First-principles data

r2SCAN meta-GGA run on Cu2CdSnSe3S (space group Cm, no. 8) finished: vibrational entropy S_vib at T = 50 K = 49.6 J/(mol K), vibrational entropy S_vib at T = 100 K = 124.8 J/(mol K), vibrational entropy S_vib at T = 200 K = 236.0 J/(mol K), vibrational entropy S_vib at T = 298 K = 310.4 J/(mol K), vibrational entropy S_vib at T = 600 K = 445.6 J/(mol K), vibrational entropy S_vib at T = 1000 K = 547.2 J/(mol K)
r2SCAN meta-GGA run on Cs3Ag2CuF9 (space group P-3m1) finished: energy above the convex hull = 18 meV atom⁻¹, cohesive energy per atom = 3.48 eV/atom, total density of states (TDOS) at EF = 0.20 per eV per atom, γ_bare = 6.9 mJ/(mol K²), density ρ = 5.68 g/cc
r2SCAN+rVV10 run on antifluorite rubidium sulfide (Rb2S) (space group Fm-3m, no. 225) finished: Cv(50 K) = 41.4 J/(mol K), Cv(100 K) = 61.8 J/(mol K), Cv(200 K) = 71.1 J/(mol K), Cv(298 K) = 73.2 J/(mol K), Cv(600 K) = 74.4 J/(mol K), Cv(1000 K) = 74.7 J/(mol K)
PET-MAD, harmonic, at constant volume, on a structure that the potential relaxed and DFT didn't run on GeTa2Te6 (space group P1, no. 1) finished: harmonic vibrational heat capacity at T = 298 K using a machine-learning force field (MLFF) = 217.8 J/(mol K)